DFT results

Ni₂Pd₈Al (C2/m, no. 12) by DFT-r2SCAN → density of electronic states at ε_F 0.75 per eV per atom
SrLa8Ir5 (C2/m) by DFT-r2SCAN → density of electronic states at ε_F 0.75 per eV per atom
Hf₂CrAl (P4/mmm, no. 123) by DFT-r2SCAN → density of electronic states at ε_F 0.61 per eV per atom
LaYGaAl (F4̄3m, no. 216) by DFT-r2SCAN → density of electronic states at ε_F 0.37 per eV per atom
CaAu₄Si₂ (Cmmm, no. 65) by DFT-r2SCAN → density of electronic states at ε_F 0.37 per eV per atom
ordered Mg₀.₅Zn₁.₅Hf (P4/mmm, no. 123) by DFT-r2SCAN → density of electronic states at ε_F 0.65 per eV per atom
Ti8GaSb2 (C2/m) by DFT-r2SCAN → density of electronic states at ε_F 0.52 per eV per atom
Sc₂Rh₅InSi₂ (P4/mbm, no. 127) by DFT-r2SCAN → density of electronic states at ε_F 0.36 per eV per atom